{"compound": "C10H24GaN3", "space_group": "No. 2", "method": "r2SCAN+rVV10", "field gradient Vzz (Ga) [×10²¹ V/m²]": 18.7, "field gradient's asymmetry (Ga)": 0.30, "quadrupole coupling size (Ga) [MHz]": 77.5, "highest NQR line (Ga) [MHz]": 39.3}
{"compound": "Na5TlSn3", "space_group": "No. 14", "method": "r²SCAN", "field gradient Vzz (Tl) [×10²¹ V/m²]": -11.3, "field gradient's asymmetry (Tl)": 0.41}
{"compound": "InTiSbO6", "space_group": "No. 163", "method": "r²SCAN", "field gradient Vzz (O) [×10²¹ V/m²]": 7.36, "field gradient's asymmetry (O)": 0.99, "quadrupole coupling size (O) [MHz]": 4.56, "highest NQR line (O) [MHz]": 1.21}
{"compound": "Co2Pt", "space_group": "No. 71", "method": "r²SCAN", "field gradient Vzz (Co) [×10²¹ V/m²]": 1.22, "quadrupole coupling size (Co) [MHz]": 12.4, "highest NQR line (Co) [MHz]": 2.57}